Ca2AuBi in Immm | PBEsol | unit cell volume (8 atoms): 209.5 Å³
TiFe2In in Fm-3m | PET-OMat-S (machine-learned potential) | unit cell volume: 226.6 Å³ | number of formula units Z: 4
Mo4C3 in R3m | PET-OMat-S (machine-learned potential) | unit cell volume (hexagonal axes): 236.7 Å³ | number of formula units Z: 3
Cs3Co2(ClO4)Cl6 in Cmm2 | r2SCAN+U+rVV10 | unit cell volume (32 atoms): 785.9 Å³
Rb3NaTiO4 in P21/c | r2SCAN | unit cell volume (Z = 4): 688.3 Å³
ZrS in P4/nmm | LDA | unit cell volume (4 atoms): 67.74 Å³ | volume per atom: 16.93 Å³
GeSiO4 in C2/m | SevenNet-0 (machine-learned potential) | unit cell volume (24 atoms): 234.8 Å³ | volume per atom: 9.782 Å³
C14H12N2S4 in P-1 | SCAN+rVV10 | unit cell volume (Z = 1): 342.6 Å³ | volume per atom: 10.71 Å³
WRu3In2 in P4/mmm | HSE06 | unit cell volume (6 atoms): 94.63 Å³ | volume per atom: 15.77 Å³
Mg3La3CoPd2 in P-62m | r2SCAN | unit cell volume (9 atoms): 210.1 Å³ | volume per atom: 23.35 Å³
Fe2CrBr6 in Pnnm | r2SCAN+U+rVV10 | unit cell volume: 456.3 Å³ | number of formula units Z: 2
hexagonal-diamond germanium in P63/mmc | PET-OMat-S (machine-learned potential) | unit cell volume: 95.85 Å³ | number of atoms in the cell: 4 | volume per atom: 23.96 Å³